Calculated properties

Compound & Space group & Theory & Result \\
\hline
Ni₆CuAgIn₄ & I4/mmm & HSE06 & unit-cell volume (24 atoms) 342.8 Å³; volume per atom 14.28 Å³ \\
Li₂ZnBr₂I₂ & P1 & PBEsol & unit-cell volume (Z = 1) 210.2 Å³; volume per atom 30.02 Å³ \\
SrMgSe₂ & P4/mmm & r2SCAN & unit-cell volume (Z = 1) 105.5 Å³ \\
HgCdZn(SH)S2Cl & P-1 & HSE06+D3 & unit-cell volume (Z = 4) 695.0 Å³ \\
FePd₂Pt & P4/mmm & r2SCAN & unit-cell volume (Z = 1) 57.68 Å³ \\
Ca₅Au₄ & P2₁/c & r2SCAN & unit-cell volume 471.4 Å³; number of atoms in the cell 18; volume per atom 26.19 Å³ \\
Zr₄MoC₅ & R3̄m & PBEsol & unit-cell volume (hexagonal axes, Z = 3) 363.6 Å³ \\
La₂YIn₃S₆ & C2/m & HSE06 & unit-cell volume (24 atoms) 670.1 Å³ \\
CsO₃Br & R3m & PBE & unit-cell volume (hexagonal axes, 15 atoms) 329.5 Å³ \\
Li3Ca4Zn5 & Pm & r2SCAN & unit-cell volume 269.3 Å³; number of atoms in the cell 12 \\
Fe₇Cu & Fm3̄m & r2SCAN & unit-cell volume 383.4 Å³; number of formula units Z 4; volume per atom 11.98 Å³ \\
fcc Ru & - & LDA & unit-cell volume (4 atoms) 52.74 Å³ \\
HoPt₃ & Pm3̄m & rVV10 & unit-cell volume (Z = 1) 71.72 Å³; volume per atom 17.93 Å³ \\
ordered Hg₀.₂₅Cd₀.₇₅S₀.₅Se₀.₅ & P3m1 & PBEsol & unit-cell volume (8 atoms) 213.4 Å³ \\
PmErIn₂Te₄ & R3̄m & r2SCAN & unit-cell volume (hexagonal axes, 24 atoms) 825.4 Å³ \\
half-Heusler TiNiSb & - & optB86b-vdW & unit-cell volume (Z = 4) 206.5 Å³; volume per atom 17.21 Å³ \\
ZrMoNbN₃ & P3m1 & PBEsol & unit-cell volume (Z = 1) 64.04 Å³; volume per atom 10.67 Å³ \\
KCu₂AsS₄ & I4̄2m & r²SCAN+rVV10 & unit-cell volume (16 atoms) 327.7 Å³ \\
Ba₂SrHf₂O₇ & I4/mmm & PET-MAD-S 1.6 (machine-learned potential) & unit-cell volume 372.0 Å³; number of formula units Z 2 \\
LiSbF₆ & Fm3̄m & PBEsol & unit-cell volume 483.3 Å³; number of atoms in the cell 32; volume per atom 15.10 Å³ \\
ZrPo₂ & P3̄m1 & r²SCAN+D4 & unit-cell volume 101.3 Å³; number of formula units Z 1; volume per atom 33.76 Å³ \\
wurtzite BP & - & WC & unit-cell volume 46.31 Å³; number of formula units Z 2 \\
ThNiCu & Pmma & r2SCAN & unit-cell volume (Z = 2) 112.2 Å³ \\
Hf₄FeP & P4/mcc & PBE & unit-cell volume 217.9 Å³; number of formula units Z 2 \\